First-principles data

uranyl fluoride in #166, electrons as charge carriers | HSE06 with spin–orbit coupling (remark: The electrons are so heavy that they may hop rather than move in bands, which the calculation assumes) | largest ratio of power factor to scattering time at 300 K 8.4 ×10¹⁰ W/(m K² s) | largest ratio of power factor to scattering time at 600 K 8.2 ×10¹⁰ W/(m K² s) | largest ratio of power factor to scattering time at 900 K 6.9 ×10¹⁰ W/(m K² s)
monoclinic strontium chromate, p-type carriers | r2SCAN with spin–orbit coupling (remark: The holes are so heavy that they may hop rather than move in bands, which the calculation assumes) | largest ratio of power factor to scattering time at 300 K 7.1 ×10¹⁰ W/(m K² s) | largest ratio of power factor to scattering time at 600 K 8.7 ×10¹⁰ W/(m K² s) | largest ratio of power factor to scattering time at 900 K 9.0 ×10¹⁰ W/(m K² s)
MgCd2O3 in Cmc21, electrons | r2SCAN with spin–orbit coupling | largest ratio of power factor to scattering time at 300 K 1.9 ×10¹⁰ W/(m K² s) | largest ratio of power factor to scattering time at 600 K 5.4 ×10¹⁰ W/(m K² s) | largest ratio of power factor to scattering time at 900 K 9.7 ×10¹⁰ W/(m K² s)
In3S6Sc in #146, electrons as charge carriers | r2SCAN with spin–orbit coupling | largest ratio of power factor to scattering time at 300 K 11 ×10¹⁰ W/(m K² s) | largest ratio of power factor to scattering time at 600 K 21 ×10¹⁰ W/(m K² s) | largest ratio of power factor to scattering time at 900 K 31 ×10¹⁰ W/(m K² s)
CaGeF6 in Fm-3m, electrons | HSE06 with spin–orbit coupling | largest ratio of power factor to scattering time at 300 K 3.3 ×10¹⁰ W/(m K² s) | largest ratio of power factor to scattering time at 600 K 9.2 ×10¹⁰ W/(m K² s) | largest ratio of power factor to scattering time at 900 K 16 ×10¹⁰ W/(m K² s)
Cl4Cs6O in #167, p-type carriers | HSE06 with spin–orbit coupling (remark: The holes are so heavy that they may hop rather than move in bands, which the calculation assumes) | largest ratio of power factor to scattering time at 300 K 3.6 ×10¹⁰ W/(m K² s) | largest ratio of power factor to scattering time at 600 K 2.1 ×10¹⁰ W/(m K² s) | largest ratio of power factor to scattering time at 900 K 1.4 ×10¹⁰ W/(m K² s)
SrBr2·H2O in Pnma, electrons | HSE06 with spin–orbit coupling | (S²σ/τ)_max at T = 900 K subject to abs(S) ≥ 100 μV/K 13 ×10¹⁰ W/(m K² s)
F13Na5Zr2 in #12, electrons as charge carriers | HSE06 with spin–orbit coupling (remark: The electrons are so heavy that they may hop rather than move in bands, which the calculation assumes) | largest ratio of power factor to scattering time at 300 K 9.3 ×10¹⁰ W/(m K² s) | largest ratio of power factor to scattering time at 600 K 11 ×10¹⁰ W/(m K² s) | largest ratio of power factor to scattering time at 900 K 11 ×10¹⁰ W/(m K² s)
BaSr3Ca2Mo2O12 in R3m, electrons | r2SCAN with spin–orbit coupling | largest ratio of power factor to scattering time at 300 K 19 ×10¹⁰ W/(m K² s) | largest ratio of power factor to scattering time at 600 K 42 ×10¹⁰ W/(m K² s) | largest ratio of power factor to scattering time at 900 K 53 ×10¹⁰ W/(m K² s)
CdZn2Te3 in Cc, electrons | HSE06 with spin–orbit coupling | largest ratio of power factor to scattering time at 300 K 1.3 ×10¹⁰ W/(m K² s) | largest ratio of power factor to scattering time at 600 K 4.1 ×10¹⁰ W/(m K² s) | largest ratio of power factor to scattering time at 900 K 15 ×10¹⁰ W/(m K² s)
rock-salt SrSe in Fm-3m, electrons | HSE06 with spin–orbit coupling | largest ratio of power factor to scattering time at 300 K 10 ×10¹⁰ W/(m K² s) | largest ratio of power factor to scattering time at 600 K 28 ×10¹⁰ W/(m K² s) | largest ratio of power factor to scattering time at 900 K 50 ×10¹⁰ W/(m K² s)
CO7SiY2 in #2, electrons as charge carriers | r2SCAN with spin–orbit coupling | largest ratio of power factor to scattering time at 300 K 16 ×10¹⁰ W/(m K² s) | largest ratio of power factor to scattering time at 600 K 18 ×10¹⁰ W/(m K² s) | largest ratio of power factor to scattering time at 900 K 19 ×10¹⁰ W/(m K² s)
AsGaOSr in #186, p-type carriers | r2SCAN with spin–orbit coupling | largest ratio of power factor to scattering time at 300 K 6.8 ×10¹⁰ W/(m K² s) | largest ratio of power factor to scattering time at 600 K 23 ×10¹⁰ W/(m K² s) | largest ratio of power factor to scattering time at 900 K 41 ×10¹⁰ W/(m K² s)
cubic rubidium cadmium fluoride in #221, p-type carriers | r2SCAN with spin–orbit coupling | largest ratio of power factor to scattering time at 300 K 35 ×10¹⁰ W/(m K² s) | largest ratio of power factor to scattering time at 600 K 64 ×10¹⁰ W/(m K² s) | largest ratio of power factor to scattering time at 900 K 87 ×10¹⁰ W/(m K² s)
AgZn2InS4 in I-42m, electrons | HSE06 with spin–orbit coupling | largest ratio of power factor to scattering time at 300 K 1.7 ×10¹⁰ W/(m K² s) | largest ratio of power factor to scattering time at 600 K 4.8 ×10¹⁰ W/(m K² s) | largest ratio of power factor to scattering time at 900 K 8.5 ×10¹⁰ W/(m K² s)
Cu3NaTe2 in #166, p-type carriers | r2SCAN with spin–orbit coupling (remark: The undoped crystal's own electrons and holes change the coefficient by 10 μV/K or more up to 10¹⁸ per cm³ at 600 K and up to 10¹⁹ at 900 K, and the second set's often at heavier doping and lower temperature too. Those values, of which some even have their sign reversed, hang on the gap, and on giving electrons and holes the same relaxation time. r2SCAN usually makes a gap too narrow. HSE06 gives these bands a gap of 0.79 eV) | (S²σ/τ)_max at T = 300 K subject to abs(S) ≥ 100 μV/K 3.5 ×10¹⁰ W/(m K² s)
potassium hexachlorostannate in #14, electrons as charge carriers | HSE06 with spin–orbit coupling | largest ratio of power factor to scattering time at 300 K 3.1 ×10¹⁰ W/(m K² s) | largest ratio of power factor to scattering time at 600 K 8.6 ×10¹⁰ W/(m K² s) | largest ratio of power factor to scattering time at 900 K 14 ×10¹⁰ W/(m K² s)
Ag2GeS3 in Cc, holes | HSE06 with spin–orbit coupling | largest ratio of power factor to scattering time at 300 K 14 ×10¹⁰ W/(m K² s) | largest ratio of power factor to scattering time at 600 K 24 ×10¹⁰ W/(m K² s) | largest ratio of power factor to scattering time at 900 K 32 ×10¹⁰ W/(m K² s)
Pt4Sb4Zr3 in #121, electrons as charge carriers | HSE06 with spin–orbit coupling | largest ratio of power factor to scattering time at 300 K 10 ×10¹⁰ W/(m K² s) | largest ratio of power factor to scattering time at 600 K 34 ×10¹⁰ W/(m K² s) | largest ratio of power factor to scattering time at 900 K 58 ×10¹⁰ W/(m K² s)
TeSeO in P21/m, electrons | r2SCAN with spin–orbit coupling | largest ratio of power factor to scattering time at 300 K 13 ×10¹⁰ W/(m K² s) | largest ratio of power factor to scattering time at 600 K 44 ×10¹⁰ W/(m K² s) | largest ratio of power factor to scattering time at 900 K 85 ×10¹⁰ W/(m K² s)
delafossite AgRhO2 in R-3m, electrons | r2SCAN with spin–orbit coupling (remark: The undoped crystal's own electrons and holes change the coefficient by 10 μV/K or more up to 10¹⁹ per cm³ at 900 K, and the second set's often at heavier doping and lower temperature too. Those values hang on the gap, and on giving electrons and holes the same relaxation time. r2SCAN usually makes a gap too narrow. HSE06 gives these bands a gap of 2.12 eV) | largest ratio of power factor to scattering time at 300 K 18 ×10¹⁰ W/(m K² s) | largest ratio of power factor to scattering time at 600 K 50 ×10¹⁰ W/(m K² s) | largest ratio of power factor to scattering time at 900 K 89 ×10¹⁰ W/(m K² s)
S5Sc4Se in #12, electrons as charge carriers | r2SCAN with spin–orbit coupling (remark: The undoped crystal's own electrons and holes change the coefficient by 10 μV/K or more up to 10¹⁹ per cm³ at 600 K and up to 10¹⁹ at 900 K, and the second set's often at heavier doping and lower temperature too. Those values hang on the gap, and on giving electrons and holes the same relaxation time. r2SCAN usually makes a gap too narrow. HSE06 gives these bands a gap of 0.95 eV) | largest ratio of power factor to scattering time at 300 K 7.3 ×10¹⁰ W/(m K² s) | largest ratio of power factor to scattering time at 600 K 14 ×10¹⁰ W/(m K² s) | largest ratio of power factor to scattering time at 900 K 19 ×10¹⁰ W/(m K² s)
NaCl-type cesium hydride, electrons as charge carriers | r2SCAN with spin–orbit coupling | largest ratio of power factor to scattering time at 300 K 11 ×10¹⁰ W/(m K² s) | largest ratio of power factor to scattering time at 600 K 31 ×10¹⁰ W/(m K² s) | largest ratio of power factor to scattering time at 900 K 56 ×10¹⁰ W/(m K² s)
Ba2SiTe4 in #11, electrons as charge carriers | r2SCAN with spin–orbit coupling | largest ratio of power factor to scattering time at 300 K 7.4 ×10¹⁰ W/(m K² s) | largest ratio of power factor to scattering time at 600 K 13 ×10¹⁰ W/(m K² s) | largest ratio of power factor to scattering time at 900 K 19 ×10¹⁰ W/(m K² s)